{"formula": "B2 AlRu", "case": "-1.5% equibiaxial strain in (110)", "xc": "PBEsol+DMFT", "electronic heat capacity coefficient γ [mJ/(mol K²)]": 4.372}
{"formula": "PtSnNbS6", "sg": "P3m1", "xc": "PBEsol+DMFT", "electronic heat capacity coefficient γ [mJ/(mol K²)]": 7.524}
{"formula": "CoLaC2", "sg": "Amm2", "xc": "PBEsol+DMFT", "electronic heat capacity coefficient γ [mJ/(mol K²)]": 5.080}
{"formula": "TiCo2Sn", "sg": "P4/mmm", "case": "-0.5% biaxial strain in the (001) plane", "xc": "PBEsol+DMFT", "electronic heat capacity coefficient γ [mJ/(mol K²)]": 24.112}
{"formula": "TiGd3O", "sg": "P-4m2", "case": "keeping the Gd3ZrO lattice", "xc": "PBEsol+DMFT", "electronic heat capacity coefficient γ [mJ/(mol K²)]": 13.230}
{"formula": "Mn3Nb2Ti", "sg": "P4/mmm", "case": "+1% strain along the [100] axis, no transverse cell relaxation", "xc": "PBEsol+DMFT", "electronic heat capacity coefficient γ [mJ/(mol K²)]": 20.766}
{"formula": "Al4AgMn3", "sg": "Pmmm", "case": "keeping the Mn3CuAl4 lattice", "xc": "PBEsol+DMFT", "electronic heat capacity coefficient γ [mJ/(mol K²)]": 83.76}
{"formula": "SnCoCa", "sg": "P4/nmm", "xc": "PBEsol+DMFT", "electronic heat capacity coefficient γ [mJ/(mol K²)]": 23.352}